With PBEsol, we obtain for Ba3Au3Ag2 in Cmcm a lowest q = 0 optical phonon frequency ν_opt (minus sign if imaginary) of 24.08 cm^-1.
Calculations on Au3Cu2In in P-6m2 with r²SCAN yield a lowest q = 0 optical phonon frequency ν_opt (minus sign if imaginary) of 32.70 cm^-1.
Calculations on YHfIr2Al in #119 with optB88-vdW yield a lowest q = 0 optical phonon frequency ν_opt (minus sign if imaginary) of 87.38 cm^-1.
Calculations on NiZrF6 in Fm-3m (-0.75% biaxial strain in the (001) plane) with HSE06 yield a lowest q = 0 optical phonon frequency ν_opt (minus sign if imaginary) of -47.51 cm^-1.
Calculations on Cu6SiO8 in #216 with MACE-MPA-0 (machine-learned potential) yield a lowest q = 0 optical phonon frequency ν_opt (minus sign if imaginary) of 27.99 cm^-1.
With PET-OMat-S (machine-learned potential), we obtain for Hf4NiGaN2 in #187 a lowest q = 0 optical phonon frequency ν_opt (minus sign if imaginary) of 51.17 cm^-1.
With HSE06, we obtain for WAlC2 in #156 a lowest q = 0 optical phonon frequency ν_opt (minus sign if imaginary) of 186.5 cm^-1.
With r²SCAN, we obtain for A-type Y2O3 (at 8 GPa) a lowest q = 0 optical phonon frequency ν_opt (minus sign if imaginary) of 151.8 cm^-1, a mean electronic dielectric constant ε∞ of 4.149, a directionally averaged long-wavelength refractive index of 2.037 and an optical birefringence (extraordinary minus ordinary) of -0.044. When Y2O3 (Ia-3) at ambient pressure is measured, the electronic permittivity is 3.64 and the refractive index is 1.9 (at 1000 nm).
With PBEsol, we obtain for BaCaNi in #11 a lowest q = 0 optical phonon frequency ν_opt (minus sign if imaginary) of 51.00 cm^-1.
Calculations on Sr4NiPtCu2P4 in #44 (+2% biaxial strain in the (001) plane, other dimensions held) with r²SCAN yield a lowest q = 0 optical phonon frequency ν_opt (minus sign if imaginary) of 71.10 cm^-1.
With PBEsol, we obtain for AgSnCl3 in #1 a lowest q = 0 optical phonon frequency ν_opt (minus sign if imaginary) of 30.03 cm^-1, a mean electronic dielectric constant ε∞ of 3.943 and a directionally averaged long-wavelength refractive index of 1.986.
With GFN1-xTB (tight binding), we obtain for ordered Zr0.25Ti0.75S2 in #166 (at 3 GPa) a lowest q = 0 optical phonon frequency ν_opt (minus sign if imaginary) of -70.12 cm^-1.